Calculated properties

| crystal | symmetry | functional | electron effective mass [m0] |
|---|---|---|---|
| VCrPbO5 | C2/c, monoclinic | r2SCAN+U | 1.80 |